Simulation summary

We ran r2SCAN+rVV10 on rhombohedral SrCaN (space group R3m, no. 160) and found that its magnetic moment is 0.00 μB per formula unit.

When Mn7S3Te4 (space group Imm2) is calculated with r²SCAN (remark: not the ground state), the total magnetic moment is 35.00 μB per formula unit.

We ran GGA-PBE on tetragonal ZrWZn (space group P-4m2, no. 115) and found that its total spin moment is 0.00 μB per formula unit.

We ran r²SCAN on orthorhombic IrAu3Zn4 (space group Pmm2, no. 25) and found that its magnetic moment is 0.00 μB/formula unit.

We ran r2SCAN+U on orthorhombic NaLaMn2O6 (space group Pmma, no. 51) and found that its magnetic moment is 0.00 μB per formula unit.

When HfOs2 (space group Fd-3m) is calculated with r²SCAN, the total magnetic moment is 0.00 μB per formula unit.

When PbCl2-type barium bromide chloride (space group Pnma, no. 62) is calculated with r2SCAN0, the magnetic moment per formula unit is 0.00 μB.

We ran r2SCAN+rVV10 on ArNi2O4 (space group R-3m) and found that its magnetic moment is 0.00 μB/formula unit.

We ran r2SCAN+rVV10 on tetragonal LaRh2As2 (space group P4/nmm, no. 129) (remark: the magnetic order is undecided) and found that its net magnetic moment is 0.00 μB/formula unit.

We ran GGA-PBE on hexagonal Ti6GaPb (space group P-6m2, no. 187) and found that its magnetic moment is 0.00 μB per formula unit.

When monoclinic BaCaInSbO6 (space group P2_1, no. 4) is calculated with HSE, the net moment per formula unit is 0.00 μB.

When elpasolite Cs2NaYF6 (space group Fm-3m) is calculated with HSE, the total spin moment is 0.00 μB/formula unit.

We ran r²SCAN on orthorhombic KGe3As3 (space group Pbam, no. 55) and found that its total spin moment is 0.00 μB per formula unit.

We ran r2SCAN+rVV10 on rhombohedral lithium indium oxide (space group R-3m, no. 166) and found that its total spin moment per formula unit is 0.00 μB.

When tetragonal SrAuAl2Ge (space group I4mm, no. 107) is calculated with r²SCAN, the total spin moment is 0.00 μB/formula unit.

When high-barium disilicate is calculated with r²SCAN, the total spin moment per formula unit is 0.00 μB.

When Hf2Se (space group P-3m1) is calculated with r²SCAN, the total magnetic moment is 0.00 μB per formula unit.

When Sr2TaVO6 (space group I4/mmm) is calculated with r2SCAN+U, the total magnetic moment per formula unit is 0.00 μB.

We ran r²SCAN on trigonal Ba3In2PaO9 (space group P-3m1, no. 164) and found that its net magnetic moment is 0.99 μB/formula unit.

When cubic perovskite RbUO3 is calculated with r2SCAN+U, the magnetic moment is 0.00 μB per formula unit.

We ran r²SCAN on tetragonal YFe4Ni8 (space group I4/mmm, no. 139) and found that its net moment per formula unit is 16.54 μB.

We ran r²SCAN on YSbTe (space group P4/nmm) and found that its magnetic moment per formula unit is 0.00 μB.

We ran r2SCAN+rVV10 on orthorhombic Cs2NiTe2 (space group Cmmm, no. 65) and found that its total spin moment is 0.00 μB per formula unit.

We ran OFR2 on trigonal BaNiO2 (space group P3_121, no. 152) and found that its total magnetic moment is 2.0 μB per formula unit.

When tetragonal SrCr2C2 (space group I4/mmm, no. 139) is calculated with GGA-PBEsol (remark: another spin order may be lower), the magnetic moment is 0.65 μB per formula unit.

We ran r²SCAN on cubic Cd3S2Cl2 (space group I2_13, no. 199) and found that its total spin moment is 0.00 μB/formula unit.

When La3AgO6 (space group P2/m) is calculated with HSEsol, the net magnetic moment is 0.00 μB/formula unit.

When orthorhombic FeCo3Ge (space group Cmcm, no. 63) is calculated with HSE, the total magnetic moment is 8.00 μB per formula unit.

When Gd2AuGe (space group Amm2) is calculated with r²SCAN, the M_tot per f.u. is 14.70 μB.

We ran r2SCAN+U on monoclinic Ba2CePuO6 (space group P2_1/c, no. 14) and found that its total spin moment per formula unit is 4.0 μB.

We ran r²SCAN on Ti2NbRh (space group P4/mmm) and found that its magnetic moment is 0.00 μB per formula unit.

We ran GGA-PBE on tetragonal Mn2CdSi (space group P4/mmm, no. 123) (remark: another spin order may be lower) and found that its magnetic moment per formula unit is 4.50 μB.